DFT results

* tetragonal As2TaNb3Ge4Sb2 (I4mm): PBEsol cell volume V 424.5 Å³, number of atoms in the cell 24
* hexagonal ScTa3Zr2 (P-62m): r²SCAN unit cell volume 122.8 Å³, number of formula units Z 1, volume per atom 20.47 Å³
* tetragonal AgCuIn2S4 (I-4): PBEsol volume of the unit cell (16 atoms) 355.8 Å³
* SrAuGa2Ge (Imm2): r²SCAN conventional cell volume 214.2 Å³, number of formula units Z 2, volume per atom 21.42 Å³
* monoclinic CrVCl4 (C2/c): PBE+U volume of the unit cell 591.1 Å³, number of formula units Z 4
* monoclinic BeCd2Te3 (Cc): HISS+SOC cell volume V (Z = 4) 718.4 Å³
* In4AlP4As (R3m): PET-OMAD-S (machine-learned potential) unit cell volume (hexagonal axes) 746.7 Å³, number of atoms in the cell 30
* monoclinic Mg3Pd4Ga7 (C2/m): r²SCAN unit cell volume (Z = 2) 478.8 Å³
* triclinic Cd2Sn2As3Sb (P1): PET-MAD-S 1.6+D3(BJ) (machine-learned potential) volume of the unit cell 235.0 Å³, number of formula units Z 1, volume per atom 29.37 Å³
* orthorhombic Mg4Bi6O13 (Amm2): PBEsol volume of the conventional unit cell (46 atoms) 701.5 Å³
* Ta21Se4S3 (C2/m): r²SCAN cell volume V (56 atoms) 1012 Å³, volume per atom 18.07 Å³
* Ta3Ru (Fm-3m): rev-vdW-DF2 unit-cell volume (16 atoms) 266.1 Å³, volume per atom 16.63 Å³
* tetragonal Fe5Co4Pt (P4/mmm): EAM (force field) (remark: doubtful: it relaxed to a cell whose proportions differ from the given one's by over 8%) cell volume (Z = 1) 114.8 Å³
* monoclinic Cu2AlBS4 (C2): SevenNet-0 (machine-learned potential) conventional cell volume 262.0 Å³, number of atoms in the cell 16
* LiZnSi2P (R3m): r²SCAN volume of the conventional unit cell (hexagonal axes) 261.4 Å³, number of formula units Z 3, volume per atom 17.43 Å³
* rhombohedral Pb4SSe2Te (R3m): HSE06 cell volume V (hexagonal axes, 24 atoms) 716.4 Å³
* tetragonal Pu2SOBr2 (P-4m2): r²SCAN unit cell volume 144.6 Å³, number of formula units Z 1
* trigonal Mg2IrGa6 (P-3m1): r²SCAN cell volume V (Z = 1) 153.7 Å³, volume per atom 17.08 Å³
* monoclinic MoCrAs3P (Cm): r²SCAN volume of the conventional unit cell (Z = 2) 184.8 Å³
* MnTcO4 (Cmmm): r²SCAN cell volume 121.2 Å³, number of atoms in the cell 12, volume per atom 10.10 Å³
* cubic PtAlPb (F-43m): HSE06 cell volume V 252.1 Å³, number of atoms in the cell 12
* cubic Pt2In2O7 (Fd-3m): r2SCAN+U unit cell volume 997.9 Å³, number of atoms in the cell 88, volume per atom 11.34 Å³
* tetragonal Li4BeP2 (P-4m2): LAK unit-cell volume 89.04 Å³, number of atoms in the cell 7
* trigonal HfSeTe (P3m1): vdW-DF3-opt1 volume of the unit cell (3 atoms) 80.85 Å³
* rhombohedral K2Na6ThTe6 (R-3): r2SCAN+rVV10 cell volume V (hexagonal axes, Z = 3) 1519 Å³, volume per atom 33.76 Å³
* hexagonal Sr3BAsO3 (P6_3/mmc): PBEsol conventional cell volume 308.5 Å³, number of atoms in the cell 16
* Ni2HfGa (Fm-3m): r2SCAN+D3 volume of the conventional unit cell (Z = 4) 215.5 Å³
* WMoB (Fmmm): r²SCAN conventional cell volume (Z = 8) 293.0 Å³
* monoclinic RbTaOI4 (C2): r2SCAN+D3(BJ) unit cell volume 474.4 Å³, number of formula units Z 2
* monoclinic Y6Ru8BiSb (P2/m): MS-B86bl unit cell volume 301.3 Å³, number of atoms in the cell 16, volume per atom 18.83 Å³
* rhombohedral La2VAl3 (R-3m): r²SCAN cell volume (hexagonal axes, Z = 3) 405.5 Å³, volume per atom 22.53 Å³
* tetragonal ZrNbGe (I4/mmm): PBEsol volume of the conventional unit cell 217.1 Å³, number of atoms in the cell 12